Computed values

Task: estimate the PBE+U result for V2Rb2O3F2 (space group #12).
Answer: total spin moment 0.00 μB per formula unit

Q: What does PBE give for Rh2LaAs2 (space group #129)?
A: The net magnetic moment is 0.00 μB/formula unit.